First-principles data

Sr<sub>3</sub>MnSi<sub>2</sub>O<sub>8</sub> (No. 164) / r²SCAN+U / bulk elastic modulus: 107 GPa
SnPtS<sub>4</sub> (No. 10) / r2SCAN meta-GGA / bulk elastic modulus: 93 GPa
CuZn<sub>2</sub>GaSe<sub>4</sub> (No. 82) / r2SCAN meta-GGA / bulk elastic modulus: 68 GPa
NbCr7 (I4/mmm) / PET-OMat-S (machine-learned potential) / bulk elastic modulus: 207 GPa
SrTi<sub>2</sub>Pt<sub>2</sub> (No. 139) / r2SCAN meta-GGA / bulk elastic modulus: 110 GPa
Y<sub>2</sub>Rh<sub>2</sub>Cu (No. 71) / r2SCAN meta-GGA / bulk elastic modulus: 117 GPa
Mn<sub>5</sub>Sn (No. 65) / PET-OMat-S (machine-learned potential) / bulk elastic modulus: 109 GPa
Rb<sub>3</sub>AgMg<sub>4</sub>(PO<sub>4</sub>)<sub>4</sub>·4H<sub>2</sub>O (No. 1) / r2SCAN meta-GGA / bulk elastic modulus: 49 GPa